Computed values

## Ag$_4$ZnCdO$_8$ (silver zinc cadmium oxide) in F$\bar{4}$3m
DFT (r2SCAN) results
unit cell volume (56 atoms): 730.8 Å³